YbZnPb (space group P63mc) was studied in DFT (r2SCAN), where its ΔE_hull equals 0.0 meV per atom, its cohesive energy (E_coh) equals 2.58 eV/atom, its density of states at the Fermi level equals 0.25 per eV per atom, its unrenormalized Sommerfeld coefficient γ0 equals 1.74 mJ/(mol K²), its ρ_calc equals 10.26 g/cc and its formation energy per atom including spin-orbit coupling equals -0.480 eV/atom. Within PBEsol+DMFT, NiCu2Sn2 (space group P-6m2) is found to have a γ of 3.345 mJ/(mol K²). ZrAlFe2Ir2Ga2 (space group P-4m2) was studied in PBEsol+DMFT, where its γ equals 10.496 mJ/(mol K²). Within DFT (r2SCAN), SrNb2F11 (space group Ibam) is found to have a ΔE_hull of 29 meV per atom, a cohesive energy (E_coh) of 5.27 eV/atom, a density of states at the Fermi level of 0.09 per eV per atom, an unrenormalized Sommerfeld coefficient γ0 of 2.9 mJ/(mol K²) and a ρ_calc of 3.73 g/cc. Within r²SCAN+rVV10, amorphous Si37As33Se30 (remark: a learned potential made the glass) is found to have a vibrational entropy (300 K) of 3.82 k_B per atom and a zero-point vibrational energy of 40.5 meV per atom. Within DFT (r2SCAN), La2Ru2Ga2B (space group C2/m) is found to have a ΔE_hull of 38 meV per atom, a cohesive energy (E_coh) of 5.22 eV/atom, a density of states at the Fermi level of 0.63 per eV per atom, an unrenormalized Sommerfeld coefficient γ0 of 10.43 mJ/(mol K²) and a ρ_calc of 7.50 g/cc. Within DFT (r2SCAN), Sc2RuGe (space group P4/mmm) is found to have a ΔE_hull of 110 meV per atom, a cohesive energy (E_coh) of 5.25 eV/atom, a density of states at the Fermi level of 0.42 per eV per atom, an unrenormalized Sommerfeld coefficient γ0 of 3.92 mJ/(mol K²) and a ρ_calc of 6.35 g/cc. Within PBEsol+DMFT, HfRhIn5 (space group P4/mmm) (at p = 2 GPa) is found to have a γ of 6.692 mJ/(mol K²).